CeBaN2 (P6_3/mmc) / a thermal average over PBEsol's bands (fitted to HSE06's, with spin-orbit coupling) / HSE06 hole conductivity mass m*_cond 0.907 mₑ